Calculated properties

Compound & Space group & Functional & Remark & Result \\
\hline
Ag$_2$BO$_2$F & Cmcm, No. 63 & r²SCAN + SOC & - & n$_i$ at 900 K 1.7e+16 per cm³ \\
HgGa$_4$As$_4$S & R3m, No. 160 & HSE06 + SOC & - & n$_i$ at 600 K 3.2e+14 per cm³; n$_i$ at 900 K 1.9e+16 per cm³ \\
Cu$_3$AsO$_4$ & P$\bar{4}$3m, No. 215 & HSE06 + SOC & - & n$_i$ at room temperature 4e+16 per cm³; n$_i$ at 600 K 3.8e+18 per cm³; n$_i$ at 900 K 2.2e+19 per cm³ \\
BaHgSn & P63/mmc & HSE06 + SOC & - & n$_i$ at room temperature 3.6e+19 per cm³; n$_i$ at 600 K 6.2e+19 per cm³; n$_i$ at 900 K 1e+20 per cm³ \\
β-AgVO$_3$ & Cm, No. 8 & r²SCAN + SOC & The holes are so heavy that they may hop rather than move in bands, which the calculation assumes & n$_i$ at 900 K 3.9e+16 per cm³ \\
1T-PtS$_2$ & P$\bar{3}$m1, No. 164 & HSE06 + SOC & - & n$_i$ at 600 K 6.4e+14 per cm³; n$_i$ at 900 K 9e+16 per cm³ \\
Cu$_2$CdGeTe$_2$S$_2$ & C2, No. 5 & HSE06 + SOC & - & n$_i$ at 600 K 1.1e+15 per cm³; n$_i$ at 900 K 6.9e+16 per cm³ \\
AgAu$_3$S$_2$ & R$\bar{3}$m, No. 166 & r²SCAN + SOC & - & n$_i$ at 900 K 5.5e+15 per cm³ \\
Ba$_2$SrBi$_2$ & Cmc2$_1$, No. 36 & r²SCAN + SOC & The undoped crystal's own electrons and holes change the coefficient by 10 μV/K or more up to 10¹⁹ per cm³ at 900 K, and the second set's often at heavier doping and lower temperature too. Those values hang on the gap, and on giving electrons and holes the same relaxation time. r2SCAN usually makes a gap too narrow. HSE06 gives these bands a gap of 0.88 eV & n$_i$ at 600 K 2.5e+16 per cm³; n$_i$ at 900 K 6.9e+17 per cm³ \\
Cu2ZnSnSe4 & I-42m & HSE06 + SOC & - & n$_i$ at room temperature 5.5e+13 per cm³; n$_i$ at 600 K 4.9e+16 per cm³; n$_i$ at 900 K 7.1e+17 per cm³ \\
rhombohedral Al$_4$C$_3$ & - & r²SCAN + SOC & - & n$_i$ at 900 K 6.6e+15 per cm³ \\
AgIO4 & I41/a & HSE06 + SOC & - & n$_i$ at 900 K 1.1e+16 per cm³ \\